Calculated properties

Within GW (G0W0@r2SCAN), Ag2NiMnO4 (P2/m) is found to have a quasiparticle weight at the valence band maximum of 0.69 and a QP renormalization factor Z_CBM of 0.71.

Within GW (G0W0@HSE06), NbO2 (niobium dioxide) (P2_1/c) is found to have a quasiparticle weight at the valence band maximum of 0.72 and a QP renormalization factor Z_CBM of 0.74.

Within GW (G0W0@r2SCAN), CrTiF6 (P-1) is found to have a quasiparticle weight at the valence band maximum of 0.60 and a QP renormalization factor Z_CBM of 0.63.

stannite-type Cu2CoSiS4 was studied in GW (G0W0@r2SCAN), where its quasiparticle weight at the valence band maximum equals 0.69 and its QP renormalization factor Z_CBM equals 0.63.

AgCuZnSnTe4 (I-4) was studied in GW (G0W0@HSE06), where its quasiparticle weight at the valence band maximum equals 0.73 and its QP renormalization factor Z_CBM equals 0.75.